Simulation summary

monoclinic Cd2Sn2As3P (C2)
functional: r2SCAN+rVV10
conduction-band effective mass: 0.03 mₑ

rhombohedral YAg3F6 (R-3c)
functional: r2SCAN shifted to the HSE06 gap
long-wavelength index of refraction: 1.65
optical permittivity ε_opt: 2.72
refractive index at a wavelength of 589 nm: 1.67
Δn (long-wavelength limit): 0.047
refractive-index anisotropy at 589 nm: 0.053
V-number: 38

SrMg2Pd3 (P6/mmm)
functional: r2SCAN
shear modulus G: 36.5 GPa
Young's modulus: 94.4 GPa
Poisson's ratio (μ): 0.29
density: 6.32 g/cc
bulk modulus −V(∂P/∂V): 75.9 GPa
universal anisotropy factor A_U: 0.06

rhombohedral Rb3Ho3HfS8 (R-3m)
functional: r2SCAN+rVV10
remark: 4f levels left out
formation energy relative to the convex hull: 3 meV atom⁻¹
density: 4.78 g/cc
DFT+SOC formation energy: -2.110 eV atom⁻¹

tetragonal Ba2Pt4Zn3Ga (P-4m2)
functional: r2SCAN
plasma energy: 4.02 eV
Fermi-surface rms average of v_F: 5.46 ×10⁵ m/s
product of electrical resistivity ρ and carrier mean free path λ: 18.0 ×10⁻¹⁶ Ω m²
lowest Drude plasma frequency: 2.66 eV
maximum Drude plasma frequency: 4.55 eV
ρλ along the most favorable axis: 14.1 ×10⁻¹⁶ Ω m²

tetragonal LiTiGa6 (P4/mmm), (113) face
functional: r2SCAN
vacuum work function: 4.12 eV

rhombohedral Zn2SnHfO6 (R3)
functional: vdW-DF
remark: doubtful
m_h* (harmonic average over directions): 5.573 mₑ

cubic La2Hf2O7(110) on a rhombohedral BiAlO3(11-20) substrate
functional: r2SCAN+rVV10
minimum interfacial distance: 1.80 Å

orthorhombic Hg3ZnS2Te2 (Pmm2), +2.4% biaxial strain in the (001) plane
functional: PBEsol
lowest zone-center optical phonon frequency (negative if imaginary): 14.53 cm^-1

orthorhombic Ba4OSe2S (Imma)
functional: r2SCAN+rVV10
formation energy relative to the convex hull: 115 meV atom⁻¹
crystal binding energy relative to isolated atoms: 4.93 eV atom⁻¹
density: 5.03 g/cc

orthorhombic Nb2SbO6F (Imma), (112) face
functional: r2SCAN
remark: perhaps lowered by a distortion
surface energy: 0.23 J/m^2

orthorhombic La2MgIn3 (Fmmm)
functional: r2SCAN
lanthanum 5d occupation number per atom: 2.3
normalized first moment of the occupied La 5d projected density of states about E_F: -1.61 eV
lanthanum 4f occupation number per atom: 0.1
normalized first moment of the occupied La 4f projected density of states about E_F: -1.22 eV
indium 5s occupation number per atom: 1.1
normalized first moment of the occupied In 5s projected density of states about E_F: -5.72 eV

α-Sr2V2O7 (P-1)
functional: r2SCAN
ratio of bulk to shear moduli (K/G): 2.27
compressional wave velocity: 4.77 km/s
v_t: 2.51 km/s
average sound speed v_avg: 2.81 km/s
Θ_D: 343 K
theoretical minimum κ_L: 0.91 W m-1 K-1

M-type GdTaO4 (C2/c), F substituting for O (4-fold site), 1 in 16
functional: r2SCAN
remark: doubtful: it includes the strain energy of another functional's geometry
substitution energy: 1.52 eV

Ta2C–6H-SiC(000-1) interface
functional: r2SCAN
interfacial energy: 1.33 J/m^2

monoclinic Fe3Ga4 (C2/m)
functional: r2SCAN
density: 7.73 g/cc
formation energy with respect to competing phases: -1 meV atom⁻¹
crystal binding energy relative to isolated atoms: 3.73 eV atom⁻¹
N(E_F): 0.35 per eV per atom
expt.: density = 7.58 g/cm³ (Fe3Ga4 type, monoclinic, direct density measurement)